Crystal & Space group & Method & Interband ε2 (3 eV) & Interband ε2 (5 eV) \\
\hline
orthorhombic C5 La4 Ni2 & Pmm2 & DFT-r2SCAN & 9.4 & 6.4 \\